DFT results

## Sc₂Ir₅ZnB₂ in P4/mbm
r2SCAN results
plasma frequency: 3.02 eV
rms Fermi velocity: 3.84 ×10⁵ m/s
resistivity times mean free path: 23.4 ×10⁻¹⁶ Ω m²
lowest plasma frequency: 2.50 eV
highest plasma frequency: 3.85 eV
resistivity times mean free path along best axis: 17.3 ×10⁻¹⁶ Ω m²

## Cu₂NiSnS₄ in P1
r2SCAN results
plasma frequency: 0.94 eV
rms Fermi velocity: 2.48 ×10⁵ m/s
resistivity times mean free path: 153 ×10⁻¹⁶ Ω m²
lowest plasma frequency: 0.36 eV
highest plasma frequency: 1.39 eV
resistivity times mean free path along best axis: 80.2 ×10⁻¹⁶ Ω m²

## LaY₆Pd₃ in Cmc2₁
r2SCAN results
plasma frequency: 1.05 eV
rms Fermi velocity: 1.24 ×10⁵ m/s
resistivity times mean free path: 59.6 ×10⁻¹⁶ Ω m²
lowest plasma frequency: 0.84 eV
highest plasma frequency: 1.36 eV
resistivity times mean free path along best axis: 38.9 ×10⁻¹⁶ Ω m²

## Y2Pt3GaSi4 in P-4m2
r2SCAN results
plasma frequency: 4.88 eV
rms Fermi velocity: 7.30 ×10⁵ m/s
resistivity times mean free path: 16.0 ×10⁻¹⁶ Ω m²
lowest plasma frequency: 2.68 eV
highest plasma frequency: 5.67 eV
resistivity times mean free path along best axis: 12.2 ×10⁻¹⁶ Ω m²